First-principles data

[r2SCAN+D4] LiSc(CN₂)₂ (No. 12): frequency of the lowest-lying optic mode at the zone centre = 163 1/cm, ω_max(Γ) with LO–TO splitting = 2268 1/cm
[r2SCAN+rVV10] CsAgTeBr (No. 129): ΔE_f = -1.0 eV atom⁻¹